Calculated properties

DFT-r2SCAN run on hexagonal ZrAg2 (P6/mmm) finished: states at the Fermi level = 0.66 per eV per atom
r2SCAN+U run on SrBiFeTiO6 (R3) finished: volume = 12 Å³ per atom
DFT-r2SCAN run on monoclinic BaCaMn8As4 (P2/m) (remark: doubtful: the cells may be in different spin or electronic states, so their differences needn't come from the stated change) finished: volume = 20 Å³ per atom
DFT-r2SCAN run on monoclinic K2BaS12O12 (P2/c) finished: elastic constant (C46) = -0.4 GPa
DFT-HSE06 run on trigonal CdInPuBr6 (P-31c) finished: calculated band gap = 2.6 eV
DFT (LDA) run on tetragonal TaRu2Al (I-4m2) finished: formation energy = -0.4 eV per atom
PBE0 run on argutite (germanium dioxide), arsenic-on-germanium substitution adjacent to an arsenic-on-germanium substitution finished: transition level above valence band (+2/0) = 3.51 eV
r2SCAN+rVV10 run on a-Te47Ge33Se20 (remark: a learned potential made the glass) finished: harmonic heat capacity (100 K) = 0.188 J/(g K), harmonic heat capacity (150 K) = 0.217 J/(g K), harmonic heat capacity (200 K) = 0.230 J/(g K), harmonic heat capacity (250 K) = 0.237 J/(g K), harmonic heat capacity (300 K) = 0.240 J/(g K), harmonic heat capacity (400 K) = 0.245 J/(g K)
r2SCAN+rVV10 with HSE06 band edges run on orthorhombic CsErZnSe3 (Cmcm), magnesium-on-erbium substitution (remark: further charges may be stable) finished: zero phonon line (electron capture at charge 0) = 2.40 eV, relaxation energy (electron capture at charge 0) = 0.92 eV, mean phonon energy (electron capture at charge 0) = 18 meV, lower bound on the Huang Rhys factor (electron capture at charge 0) = 51.4, classical barrier to nonradiative capture (electron capture at charge 0) = 0.60 eV, emission peak if radiative (electron capture at charge 0) = 1.48 eV
DFT-HSE06 run on monoclinic Pt8Zn2Si (C2/m) finished: calculated band gap = 0.0 eV
DD-RSH-CAM run on monoclinic SrGa2Ge2O8 (P21/c), oxygen vacancy, crystallographic site 4e, x/a = 0.02, y/b = 0.08, z/c = 0.31 (remark: further charges may be stable) finished: transition level above valence band (+2/0) = 4.14 eV, transition level below conduction band (+2/0) = 3.46 eV
r2SCAN+rVV10 run on tetragonal Ba2OSe (P4/nmm) finished: distance to the next valence band = 0.02 eV
PBEsol+DMFT at 600 K with a fixed double counting run on monoclinic Fe6NiRh4Ga (P2/m), double counting: fixed, bands: pbesol, kelvin: 600 finished: magnetic ions' share of the states at the poorer edge of the gap by DMFT, taken as 0 if there is no gap or a wide band sets it = 0.00 %, mean lasting moment of the Fe atoms by DMFT = 2.62 μB
DFT-r2SCAN run on orthorhombic PdRhO3 (Cmmm) finished: colour CIELAB (L*) = 67, colour CIELAB (a*) = -1, colour CIELAB (b*) = -1, colour CIELAB (C*) = 1
phonons alone in r2SCAN, at 300 K run on hexagonal MgAg5 (P-62m) finished: mean free path of electrons at 300 K in r2SCAN, with any correction for spin-orbit coupling = 31.4 nm, phonon-limited resistivity at 300 K in r2SCAN, with any correction for spin-orbit coupling = 3.26 μΩ cm
HSE06 with spin–orbit coupling run on CdSe0.375S0.625/CdS heterojunction, pseudomorphic on InP(001) finished: electron barrier from the first layer into the second = 0.0624 eV, hole barrier from the first layer into the second = 0.294 eV, calculated first layer's gap = 1.74 eV, calculated second layer's gap = 2.09 eV